First-principles data

B1 TbSb by r2SCAN+rVV10 -> color coordinate L* 68, redness (a*) 0.00, b* coordinate in CIELAB colour space 0.00, C*ab 1
CaSbAs (space group Cmcm) by r2SCAN+rVV10 -> color coordinate L* 81, redness (a*) -2, b* coordinate in CIELAB colour space 13, C*ab 13
AgCu3Y2 (space group P4mm) by r²SCAN -> color coordinate L* 75, redness (a*) -1, b* coordinate in CIELAB colour space 1, C*ab 1
GaAgPdSc (space group F-43m) by r²SCAN -> color coordinate L* 72, redness (a*) 13, b* coordinate in CIELAB colour space 11, C*ab 17